We ran PBEsol+DMFT on ScRhCoGe (F-43m) (at 15 GPa) and found that its Sommerfeld coefficient is 25.404 mJ/(mol K²).

When hexagonal GeN2PV4 (P-6m2) is calculated with r²SCAN, the E_above_hull is 108 meV/atom, the cohesive energy per atom is 5.35 eV atom⁻¹, the DOS at EF is 0.62 per eV per atom, the bare electronic specific heat coefficient γ is 11.76 mJ/(mol K²) and the crystallographic density Dx is 6.08 g/cm^3.

When monoclinic AgInTe3Zn (Cm) is calculated with r2SCAN+rVV10, the lattice vibrational entropy at 50 K is 58.2 J/(mol K), the lattice vibrational entropy at 100 K is 125.4 J/(mol K), the lattice vibrational entropy at 200 K is 216.6 J/(mol K), the lattice vibrational entropy at 298 K is 273.6 J/(mol K), the lattice vibrational entropy at 600 K is 376.8 J/(mol K) and the lattice vibrational entropy at 1000 K is 453.0 J/(mol K).

When orthorhombic RuV2 (Cmcm) is calculated with r²SCAN, the E_above_hull is 11 meV/atom, the cohesive energy per atom is 5.58 eV atom⁻¹, the DOS at EF is 0.57 per eV per atom, the bare electronic specific heat coefficient γ is 4.05 mJ/(mol K²) and the crystallographic density Dx is 8.51 g/cm^3.

When CrFe2Pt9 (P4/mmm) is calculated with r²SCAN, the E_above_hull is 0.0 meV/atom, the cohesive energy per atom is 5.64 eV atom⁻¹, the DOS at EF is 0.94 per eV per atom, the bare electronic specific heat coefficient γ is 26.5 mJ/(mol K²), the crystallographic density Dx is 18.05 g/cm^3 and the formation energy with SOC is -0.295 eV atom⁻¹.

We ran r²SCAN on Hf2Rh3In (P4/mmm) and found that its E_above_hull is 60 meV/atom, its cohesive energy per atom is 6.08 eV atom⁻¹, its DOS at EF is 0.54 per eV per atom, its bare electronic specific heat coefficient γ is 7.62 mJ/(mol K²), its crystallographic density Dx is 12.65 g/cm^3 and its formation energy with SOC is -0.841 eV atom⁻¹.

We ran PBEsol+DMFT on La3Ru2Pb3 (C2/m) and found that its Sommerfeld coefficient is 12.736 mJ/(mol K²).

We ran PBEsol+DMFT on monoclinic Br6CsV (C2/m) (on the lattice of CsVCl6) and found that its Sommerfeld coefficient is 1.984 mJ/(mol K²).

We ran r²SCAN on Ag5Cd8 (I-43m) and found that its E_above_hull is 0.0 meV/atom, its cohesive energy per atom is 1.83 eV atom⁻¹, its DOS at EF is 0.14 per eV per atom, its bare electronic specific heat coefficient γ is 4.3 mJ/(mol K²) and its crystallographic density Dx is 9.51 g/cm^3.

When tetragonal As2Cu2GeHf2Si (P-4m2) is calculated with r²SCAN, the E_above_hull is 31 meV/atom, the cohesive energy per atom is 4.92 eV atom⁻¹, the DOS at EF is 0.14 per eV per atom, the bare electronic specific heat coefficient γ is 2.64 mJ/(mol K²), the crystallographic density Dx is 9.47 g/cm^3 and the formation energy with SOC is -0.567 eV atom⁻¹.

We ran r²SCAN on monoclinic Pd2SY6 (P21/c) and found that its E_above_hull is 27 meV/atom, its cohesive energy per atom is 4.89 eV atom⁻¹, its DOS at EF is 0.86 per eV per atom, its bare electronic specific heat coefficient γ is 18.27 mJ/(mol K²) and its crystallographic density Dx is 5.41 g/cm^3.

When monoclinic As2Cu3K (C2/m) is calculated with r2SCAN+rVV10, harmonic, the first phonon band gap edge ratio from r2SCAN (upper/lower, 1 when there is no gap) is 1, the zero-point vibrational energy (ZPVE) from the r2SCAN meta-GGA is 26.6 meV/atom and the r2SCAN phonon entropy Sph(298 K) is 222.0 J/(mol K).